Computed values

At the r2SCAN+U level, CuCoF3 [R-3c, No. 167] shows a unit cell volume (hexagonal axes) of 345.3 Å³ and a number of atoms in the cell of 30.
According to SG4, φ-AgIn2 [I4/mcm] has a unit cell volume (Z = 4) of 260.5 Å³.
At the DFT (r2SCAN) level, Sr2CoAl2O7 [P-421m, No. 113] shows a unit cell volume of 337.7 Å³ and a number of atoms in the cell of 24.
At the r2SCAN+D3(BJ) level, InGaTe2I2 [P1] shows a unit cell volume of 225.7 Å³, a number of atoms in the cell of 6 and a volume per atom of 37.61 Å³.
At the HSEsol level, NaMgPS4 [I-4, No. 82] shows a unit cell volume of 354.2 Å³ and a number of atoms in the cell of 14.
According to hybrid DFT (HSE06), Mn5Fe [P-62m] has a unit cell volume of 60.04 Å³, a number of formula units Z of 1 and a volume per atom of 10.01 Å³.
According to DFT (r2SCAN), LiBa3TcO6 [C2/c, No. 15] has a unit cell volume of 686.8 Å³ and a number of formula units Z of 4.
At the r2SCAN+rVV10 level, Sr2ZnS3 [Pnma] shows a unit cell volume of 558.7 Å³ and a number of formula units Z of 4.
At the DFT (r2SCAN) level, Ca7Cd3N2 [Cmmm] shows a unit cell volume (Z = 2) of 591.8 Å³.
At the revTPSS level, alpha-lithium metaborate shows a unit cell volume (16 atoms) of 147.7 Å³.
According to DFT (r2SCAN), In2GaP3 [Imm2, No. 44] has a unit cell volume of 285.4 Å³ and a number of atoms in the cell of 12.
At the PET-OMat-S (machine-learned potential) level, γ-MgH2 [Pbcn] shows a unit cell volume of 120.4 Å³ and a number of formula units Z of 4.
At the DFT (r2SCAN) level, PtNi2Si3 [P4/mmm, No. 123] shows a unit cell volume (6 atoms) of 72.36 Å³.
According to DFT (r2SCAN), Tl6Ti5Nb7O30 [Cm, No. 8] has a unit cell volume (Z = 2) of 1427 Å³.
According to DFT (r2SCAN), wurtzite cadmium telluride has a unit cell volume (Z = 2) of 141.1 Å³.
According to DFT (r2SCAN), lutetium hydroxide (Lu(OH)3) [R-3, No. 148] has a unit cell volume (hexagonal axes, 84 atoms) of 821.5 Å³.
According to DFT (LDA), diphosphorus triselenide (P2Se3) [P21/m, No. 11] has a unit cell volume of 207.3 Å³, a number of atoms in the cell of 10 and a volume per atom of 20.73 Å³.
According to PET-OMat-S (machine-learned potential), ZrWN2 [P4/mmm, No. 123] has a unit cell volume (Z = 1) of 44.61 Å³.
According to OFR2, Pb4PtS4Se [R-3m, No. 166] has a unit cell volume (hexagonal axes, Z = 3) of 714.3 Å³.
At the rVV10 level, Zr3Se4Te2 [P-3m1, No. 164] shows a unit cell volume (Z = 1) of 250.8 Å³.
According to DFT-PBE, Sr3Fe8B6 [Fmmm, No. 69] has a unit cell volume of 842.5 Å³, a number of formula units Z of 4 and a volume per atom of 12.39 Å³.
According to Stillinger-Weber (force field), Cd6S5Se [R3m] has a unit cell volume (hexagonal axes, Z = 3) of 910.5 Å³ and a volume per atom of 25.29 Å³.
According to B3LYP, CuAgSiSe3 [P21, No. 4] has a unit cell volume (Z = 2) of 291.4 Å³.
According to DFT (r2SCAN), BaMgIn2Ge [Imm2, No. 44] has a unit cell volume of 275.2 Å³ and a number of formula units Z of 2.
At the hybrid DFT (HSE06) level, Cs2ZrO3 [Cmcm] shows a unit cell volume of 524.4 Å³ and a number of atoms in the cell of 24.
According to DFT-PBEsol, Nb3VW3 [Cm, No. 8] has a unit cell volume of 224.1 Å³, a number of formula units Z of 2 and a volume per atom of 16.01 Å³.
According to DFT (r2SCAN), Mo2Pd5Ir [Amm2, No. 38] has a unit cell volume (16 atoms) of 236.4 Å³.
According to DFT (r2SCAN), Nb18N19 [Pmm2] has a unit cell volume (Z = 2) of 811.8 Å³.
At the DFT (r2SCAN) level, MnFeGa [Pnma, No. 62] shows a unit cell volume of 158.4 Å³, a number of formula units Z of 4 and a volume per atom of 13.20 Å³.
At the DFT (r2SCAN) level, ScNi27Si26 [Pm-3m] shows a unit cell volume (Z = 1) of 599.9 Å³.
At the DFT-PBEsol level, AlGa4P2As3 [Cm, No. 8] shows a unit cell volume of 433.4 Å³, a number of atoms in the cell of 20 and a volume per atom of 21.67 Å³.
At the DFT (LDA) level, ZnCdTiSnO6 [R3] shows a unit cell volume (hexagonal axes) of 336.9 Å³, a number of formula units Z of 3 and a volume per atom of 11.23 Å³.